Within PBEsol, at the ground state's structure, AlLaO5Sr2 in Ima2, No. 46 is found to have a predicted Ce³⁺ 5d level position below the host CBM of 0.59 eV.
lithium strontium orthosilicate in P3121, No. 152 was studied in PBEsol, at the ground state's structure, where its predicted Ce³⁺ 5d level position below the host CBM equals 1.00 eV.
Cl4Lu2S in Pnna, No. 52 was studied in r2SCAN+U, at the ground state's structure, where its predicted Ce³⁺ 5d level position below the host CBM equals 0.92 eV.
Within r2SCAN+U, at the ground state's structure, Ba4H6Lu2NaO6Sc in P4nc, No. 104 is found to have a predicted Ce³⁺ 5d level position below the host CBM of 1.21 eV.
Ca3HfMgO12Si3 in Ia-3, No. 206 was studied in r2SCAN+U, at the ground state's structure, where its predicted Ce³⁺ 5d level position below the host CBM equals 1.08 eV.
Within PBEsol, at the ground state's structure, SrLaAlGeN4 in I-4 (site: Sr) is found to have a predicted Ce³⁺ 5d level position below the host CBM of 0.88 eV.
Within r2SCAN+U, at the ground state's structure, Ca3CuLi8N12P3Sr3 in P21, No. 4 is found to have a predicted Ce³⁺ 5d level position below the host CBM of 0.66 eV.